Calculated properties

r2SCAN+rVV10 predicts that CsSb2Cl7 (P-1) has a unit cell volume (20 atoms) of 614.8 Å³.